Calculated properties

AlTc gate on a-ZrO2 / r2SCAN (remark: a learned potential made the glass; this method failed a lab check: effective work function on HfO₂) / effective work function 3.93 eV
Pb3Ti gate on a-ZrO2 / r2SCAN (remark: a learned potential made the glass; this method failed a lab check: effective work function on HfO₂) / effective work function 3.84 eV